DFT results

Calculations on Ta2NbRh9 (P4/mmm) with r2SCAN meta-GGA yield an imaginary dielectric function ε_2 (interband only) at 3 eV of 41 and an imaginary dielectric function ε_2 (interband only) at 5 eV of 9.8. With r2SCAN meta-GGA, we obtain for La2Pd3InGa4 (P-4m2) (remark: metallic, and in good metals electrons carry most of the heat) a Pugh's ductility index (B/G) of 3.23, a longitudinal elastic wave velocity (v_l) of 4.15 km/s, a transverse elastic wave velocity v_t of 1.94 km/s, a mean sound speed of 2.19 km/s, a Debye temp. of 238 K and a minimum lattice contribution to the thermal conductivity of 0.60 W/(m·K). Calculations on Zr₂CuGa₃ (P6₃/mmc) with r2SCAN meta-GGA yield a magnetic moment per atom of 0.2 Bohr magnetons per atom. Calculations on lithium hexafluorogermanate (P321) with r2SCAN meta-GGA yield a rigidity modulus of 28.3 GPa, a modulus of elasticity of 71.5 GPa, a Poisson ratio of 0.26, a theoretical density of 3.60 g cm⁻³, a B of 49.3 GPa and a universal anisotropy factor A_U of 0.13.